r²SCAN+U+rVV10 run on Ta2VF12 [P-1], (010) slab, a half layer of F termination above Ta, a half layer of F and V finished: theoretical energy gap at the surface = 2.05 eV
r2SCAN run on Gd3NbO7 [P-1], (-112) slab, O termination above O and O finished: theoretical energy gap at the surface = 2.98 eV
r²SCAN+rVV10 run on Sr5CaSe6 [C2/m], (010) slab, Sr2Se2 termination above SrCaSe2 finished: theoretical energy gap at the surface = 2.09 eV
r²SCAN+rVV10 run on NiPSe3 (nickel phosphorus triselenide) [C2/m], (130) slab, 2 Se termination above Se finished: theoretical energy gap at the surface = 0.45 eV
r2SCAN run on Ag4Bi2O5 [Pnna], (001) slab, Bi2O2 termination above Ag (out of AgO), O (out of AgO) and 2 O finished: theoretical energy gap at the surface = 2.03 eV
r²SCAN+rVV10 run on monoclinic arsenic triselenide [P21/c], (021) slab, 2 Se termination above As finished: theoretical energy gap at the surface = 1.02 eV
r²SCAN+rVV10 run on ZrSe2S [P21/m], (100) slab, Se termination above Zr finished: theoretical energy gap at the surface = 0.59 eV
r²SCAN+U run on La2Ni2O5 [C2/c], (011) slab, O termination above 2 O finished: theoretical energy gap at the surface = 1.51 eV